{"compound": "Hf4SnS3Se7", "space_group": "P3m1", "method": "HSE06+D3", "volume of the unit cell (Z = 1) [Å³]": 373.4}
{"compound": "Ir3CoAl6 intermetallic", "space_group": "P3m1", "method": "AM05", "cell volume (Z = 1) [Å³]": 149.3}